Calculated properties

Calculations on Fr2CuInCl6 in Fm-3m with r²SCAN+rVV10 yield an average net Bader charge per Fr atom of 0.88 e, an average net Bader charge per Cu atom of 0.78 e, an average net Bader charge per In atom of 1.66 e and an average net Bader charge per Cl atom of -0.70 e. Calculations on AgCoCu₂F₈ in P1 with r²SCAN+U+rVV10 yield an incompressibility of 68 GPa. With DD-RSH-CAM, we obtain for a neutral Au vacancy in MgAu2O4 in C2/c (28-atom cell) a calculated largest Eg near the Fermi energy of 1.210 eV, a calculated E_gap (HOMO-LUMO) of 1.210 eV, a total magnetic moment per cell of 3 Bohr magnetons and a maximum spin magnetic moment on a single atom of 0.869 Bohr magnetons. Calculations on the (11-20) surface of SrFeO6I in P312 (10.4 Å film) with BLYP (remark: not the ground state) yield a maximum spin magnetic moment on a single atom of 2.989 Bohr magnetons. With r²SCAN, we obtain for HfMnRu₂ in P4/mmm an EFG Vzz (Hf) of 0.37 ×10²¹ V/m², an asymmetry parameter η of the Hf EFG tensor of 0.00, a magnitude of the Hf quadrupole coupling constant of 30.2 MHz, a highest zero-field quadrupole resonance frequency of the Hf nuclei of 6.47 MHz, an EFG Vzz (Mn) of 0.09 ×10²¹ V/m² and an asymmetry parameter η of the Mn EFG tensor of 0.00. Calculations on Cl₉In₅ in R3̄c with r²SCAN+rVV10 yield a D_calc of 3.96 g/cc. With r²SCAN, we obtain for Dy₃Ga₄Sm₂ in P2₁/c an incompressibility of 65 GPa. With HSE06 + SOC, we obtain for electrons as charge carriers in Cu₆NbS₈Ta in P4̄m2 an absolute Seebeck coefficient S(T = 900 K) at doping level N = 1e+18 cm⁻³ of -730 uV/K, an absolute Seebeck coefficient S(T = 900 K) at doping level N = 1e+19 cm⁻³ of -531 uV/K, an absolute Seebeck coefficient S(T = 900 K) at doping level N = 1e+20 cm⁻³ of -335 uV/K and an absolute Seebeck coefficient S(T = 900 K) at doping level N = 1e+21 cm⁻³ of -145 uV/K. With r²SCAN, we obtain for AsBaLi₂PSr in P3m1 an n-type DOS effective mass of 1.6 m_0, a 300 K effective density of conduction-band states NC of 5.2e+19 cm⁻³, an energy of the next conduction band above the lowest one of 0.70 eV, an effective hole mass of 0.56 m_0, a hole DOS effective mass of 0.99 m_0 and a valence band effective density of states Nv at room temperature of 2.5e+19 cm⁻³. With r²SCAN + SOC, we obtain for electrons as charge carriers in Ba₄Hf₃O₁₀ in I4/mmm an absolute Seebeck coefficient S(T = 600 K) at doping level N = 1e+18 cm⁻³ of -646 uV/K, an absolute Seebeck coefficient S(T = 600 K) at doping level N = 1e+19 cm⁻³ of -448 uV/K, an absolute Seebeck coefficient S(T = 600 K) at doping level N = 1e+20 cm⁻³ of -261 uV/K and an absolute Seebeck coefficient S(T = 600 K) at doping level N = 1e+21 cm⁻³ of -88 uV/K. Calculations on the (101̄) face of Nb₆C₅H in C2/m with r²SCAN yield a vacuum work function of 3.6 eV. Calculations on the (111) surface of orthorhombic CrVO4 in Cmcm with r²SCAN yield a specific surface energy of 1.1 J/m². With r²SCAN+rVV10 with HSE06 band edges, we obtain for P21/c As2S3(010) on P42/mnm MnF2(100) a valence band offset (As₂S₃ relative to MnF₂) of 0.77 eV and a conduction band offset (As₂S₃ relative to MnF₂) of -1.34 eV. With r²SCAN, we obtain for BiGa₂Pt₂ in I4/mmm an unscreened intraband plasma energy of 6.22 eV, a minimum unscreened plasma energy over polarizations of 4.76 eV, a lowest plasmon energy of 15.50 eV, a LSPR quality factor −ε′/ε″ (λ = 633 nm) of 0.59, an opaque-surface solar absorptance α_sol of 32 % and a visible light transmittance of a 10 nm film of 23 %. With r²SCAN+U, we obtain for a disordered solid solution of Ni₀.₈₇₅Mg₀.₁₂₅O in Fm3̄m a mean nearest-neighbour Ni–O distance of 2.09 Å and a mean nearest-neighbour Mg–O distance of 2.09 Å. With r²SCAN, we obtain for N₄TaTi₃ in Pm3̄m an E_f of -1.7 eV per atom. Calculations on Al₂CaSe₄ in I422 with GGA-PBEsol yield a CBM effective mass of 0.37 m_0. With r²SCAN+rVV10, we obtain for Ag₂InO₆Sb in P1̄ (remark: the magnetic order is undecided) a site magnetic moment (max.) of 0.19 Bohr magnetons, a net magnetization of 0.01 T, a spin polarization ratio at the Fermi energy (absolute value) of 1 % and a ferromagnetic stabilization energy relative to the lowest competing magnetic order of -2 meV per magnetic atom. Calculations on Cu₂S₂SeZr in C2/m with r²SCAN yield a ΔE(VB1–VB2) of 0.13 eV. Calculations on O-site F (FO) in Al₂Ca₂Hf₂O₉ in Pbcn (8d site (0.01, 0.23, 0.93)) with r²SCAN with HSE06 band edges (remark: further charges may be stable) yield a zero-phonon energy for hole capture at a centre of charge 0 of 5.60 eV, a relaxation energy for hole capture in charge state 0 of 1.30 eV, an average phonon energy for hole capture in charge state 0 of 68 meV, a lower limit on the Huang–Rhys factor for hole capture by a center of charge 0 of 19.2, a classical activation energy for non-radiative capture of a hole by the defect with charge 0 of 3.57 eV and a vertical emission energy for radiative hole capture by the 0 state of 4.30 eV. Calculations on Sc2SiO5 in I41/amd with r²SCAN yield a mean atomic volume of 12 Å^3/atom. Calculations on Nb-site Sn (SnNb) in layered LiNbO₂ (1 in every 8 substituted) with r²SCAN yield a substitution energy of 6.7 eV. With r²SCAN, we obtain for KO₆SbSr₃ in C2/c an E_f of -2.5 eV per atom. Calculations on CuGeInSe₄ in I4̄ with r²SCAN+rVV10 and r²SCAN yield a 16 component of the elastic stiffness tensor in Voigt notation of -1.2 GPa. With r²SCAN+rVV10, we obtain for Ge₂MnSe₄ in R3̄m an incompressibility of 42 GPa. With HSE06 + SOC, we obtain for electrons as charge carriers in Ba₂BiInSe₅ in Cmc2₁ an absolute Seebeck coefficient S(T = 600 K) at doping level N = 1e+18 cm⁻³ of -592 uV/K, an absolute Seebeck coefficient S(T = 600 K) at doping level N = 1e+19 cm⁻³ of -394 uV/K, an absolute Seebeck coefficient S(T = 600 K) at doping level N = 1e+20 cm⁻³ of -200 uV/K and an absolute Seebeck coefficient S(T = 600 K) at doping level N = 1e+21 cm⁻³ of -40 uV/K. With r²SCAN, we obtain for BaInZn₂ in R3m an E_f of -0.3 eV per atom. Calculations on C₁₈H₂₀N₂O₄S₂ in P1̄ with r²SCAN+rVV10 yield a ΔE(VB1–VB2) of 0.23 eV. With r²SCAN+U+rVV10, we obtain for C12H18Dy2N2NiO20 in P-1 a shear modulus G of 8.9 GPa, a Young's modulus E of 23.8 GPa, a Poisson's ratio (μ) of 0.34, a D_calc of 2.59 g/cc, a B of 19.8 GPa and a universal anisotropy index A^U of 4.5. Calculations on CsLaP4O12 in P21 with r²SCAN yield a 11 component of the elastic stiffness tensor in Voigt notation of 88.4 GPa, a 12 component of the elastic stiffness tensor in Voigt notation of 32.1 GPa, a 13 component of the elastic stiffness tensor in Voigt notation of 25.3 GPa, a 22 component of the elastic stiffness tensor in Voigt notation of 79.3 GPa, a 23 component of the elastic stiffness tensor in Voigt notation of 30.6 GPa and a 33 component of the elastic stiffness tensor in Voigt notation of 70.3 GPa. Calculations on Al₃NZr₅ in P6₃/mcm with r²SCAN yield a plasma energy ħω_p of 2.77 eV, a square root of the mean-square Fermi velocity of 2.88 ×10⁵ m/s, a bulk resistivity × electron mean free path of 20.4 ×10⁻¹⁶ Ω m², a minimum plasma frequency of 1.84 eV, a largest intraband plasma frequency of 4.03 eV and a ρλ along the most favorable axis of 10.0 ×10⁻¹⁶ Ω m². With r²SCAN, we obtain for AgLi₄Np₃Se₈ in R3̄m a band center ε_4p − EF of occupied Se states of -2.66 eV.